Simulation summary

1. tetragonal GdBa2O4 (I4/mmm, tetragonal): r2SCAN bulk elastic modulus 89 GPa
2. monoclinic Ti5ScC6 (C2/m, monoclinic): r2SCAN ε2 at 3 eV excluding the intraband (Drude) term 13, ε2 at 5 eV excluding the intraband (Drude) term 11
3. AsOF (P-1), at 8 GPa: r2SCAN+D3(BJ) (remark: doubtful; without LO-TO splitting) highest-frequency Γ mode without LO–TO splitting 707 cm⁻¹
4. monoclinic Pu2BiBa3O9 (Cm, monoclinic): r2SCAN+U energy above hull (E_hull) 19 meV/atom, crystal density 8.11 g/cm^3
5. orthorhombic MnKCl3 (Pnma, orthorhombic): HSE06 maximum absolute site-projected moment within Mn spheres 4.49 μB; vs expt.: ordered moment 4.6 μB (α, for Mn)
6. Cu16Zn8Sn7WS32 (Cm): r2SCANh (remark: the magnetic order is undecided) largest atom-resolved magnetic moment 1.00 μB, saturation magnetization 0.02 T
7. Pd7SnAs2 (I4/mmm): r2SCAN lightness (L*) 80, CIELAB a* 0.00, CIELAB b* (+ yellow, − blue) 9, chroma C* 9
8. trigonal Zn2Pt2ScCa (P-3m1, trigonal): r2SCAN G 21.7 GPa, Young's modulus of elasticity 59.7 GPa, Poisson's ratio (μ) 0.38, crystal density 8.74 g/cm^3, bulk modulus B 71.7 GPa, universal anisotropy index A^U 1.1
9. orthorhombic GeO (P2_12_12_1, orthorhombic): r2SCAN lattice thermal conductivity along the a axis at 300 K from the Boltzmann transport equation with r2SCAN 2.75 W/mK, lattice thermal conductivity along the b axis at 300 K (BTE, r2SCAN) 2.59 W/mK, r2SCAN BTE lattice thermal conductivity along c at 300 K 2.58 W/mK, phonon MFP at 50% of cumulative κL at 300 K from the Boltzmann transport equation with r2SCAN 18.0 nm, mean κ_lat at 300 K with no phonon–isotope scattering (r2SCAN phonon BTE) 2.68 W/mK, 4-phonon to total scattering rate ratio for heat-carrying modes (phonon BTE, r2SCAN, 300 K) 6.1 %
10. monoclinic ZnCuBaP2 (C2/m, monoclinic): r2SCAN volume-normalised absorption cross-section of a small spherical particle in water over 400–700 nm 9.5 μm²/μm³, volume-normalised absorption cross-section of a small spherical particle in water over 700–1350 nm 8.1 μm²/μm³
11. amorphous Si70B23Ca7 oxynitride with 19% N: r2SCAN+rVV10 (remark: a learned potential made the glass; the cells have voids) isochoric specific heat capacity from harmonic phonons at 500 K 0.999 J/(g K), isochoric specific heat capacity from harmonic phonons at 600 K 1.07 J/(g K)
12. orthorhombic CaB4S7 (Pmn2_1, orthorhombic), at 600 K: r2SCAN phonon frequency below which 50% of the heat is carried for a grain size of 100 nm 230 cm⁻¹, phonon frequency below which 90% of the heat is carried for a grain size of 100 nm 373 cm⁻¹
13. (001) monoclinic VGe2O6 surface (C2/c, monoclinic), 10.4 Å film: PBEsol surface energy σ 1.20 J m-2
14. monoclinic In3N2P (Cc, monoclinic), neutral P self-interstitial, 36-atom cell, from the pure elements: r2SCAN E_f 2.89 eV
15. monoclinic Ca5SrTe6 (C2/m, monoclinic): HISS theoretical largest spacing between adjacent energy levels near the Fermi level 2.688 eV, theoretical occupied-unoccupied gap 2.688 eV
16. tetragonal LiBa4CuO10C2 (I-42m, tetragonal): r2SCAN peak center of the strongest Raman line 580 cm⁻¹, integrated intensity of the strongest Raman line as a percentage of the total 53, Raman scattering efficiency of the most intense mode 630 ×10⁻⁹ per cm per sr, total Raman scattering efficiency 1200 ×10⁻⁹ per cm per sr, ⟨ε∞⟩ 3.65
17. orthorhombic Sc4YSe6 (Cmcm, orthorhombic): r2SCAN average volume of yttrium atoms by Bader partitioning 15.5 Å³, average volume of scandium atoms by Bader partitioning 11.3 Å³, average volume of selenium atoms by Bader partitioning 30.3 Å³
18. orthorhombic Ga3PtSc2YGe2 (Amm2, orthorhombic): r2SCAN number of 4d electrons per yttrium atom in filled states 2.2, DOS-weighted average of E − EF over occupied Y 4d states -3.14 eV, number of 3d electrons per scandium atom in filled states 1.8, DOS-weighted average of E − EF over occupied Sc 3d states -2.39 eV, number of 5d electrons per platinum atom in filled states 8.9, DOS-weighted average of E − EF over occupied Pt 5d states -4.48 eV
19. amorphous Si40N40O20, Sn dopant on a Si site, mean over sites: HSE06 (remark: this method missed its lab check in oxides; a learned potential made the glass) -1 → 0 charge transition level above the valence band top, atoms fixed in the relaxed structure of charge state -1 1.88 eV, energy separation from the vertical -1 → 0 level up to the conduction band edge 2.80 eV, -2 → -1 charge transition level above the valence band top, atoms fixed in the relaxed structure of charge state -2 1.87 eV, energy separation from the vertical -2 → -1 level up to the conduction band edge 2.91 eV
20. BaSiN2 (Cmce), Si on N's site, site 8f at 0 0.1 0.42, in the growth that favours it most: r2SCAN with HSE06 band edges (remark: further charges may be stable) formation energy in the +2 charge state with the Fermi level at the valence band maximum 2.97 eV, formation energy in the +1 charge state with the Fermi level at the valence band maximum 3.31 eV, formation energy in the 0 charge state with the Fermi level at the valence band maximum 4.30 eV, formation energy in the -1 charge state with the Fermi level at the valence band maximum 6.39 eV
21. tetragonal GaZn2Rh4Ti (P4/mmm, tetragonal): HISS electronic DOS in a window of about ±0.4 eV centered on the Fermi energy 0.178 states/eV per atom
22. Cu2CdSn3S8 (R-3m): r2SCAN electron effective mass mn* (density of states) 0.22 m_e, CB effective density of states at 300 K 2.6e+18 cm^-3, spacing of the two lowest CBs 0.22 eV, effective hole mass 1.1 m_e, effective hole mass for density of states calculations 6.4 m_e, VB effective density of states at 300 K 4.1e+20 cm^-3
23. hexagonal Pd2ZrMg (P6_3/mmc, hexagonal): HSE06 bulk elastic modulus 127 GPa
24. rhombohedral Zn8NbHf3 (R3m, rhombohedral): r2SCAN partial DOS of Hf 5d states at EF per eV and Hf atom 0.90, partial DOS of Nb 4d states at EF per eV and Nb atom 1.35, partial DOS of Zn 3d states at EF per eV and Zn atom 0.015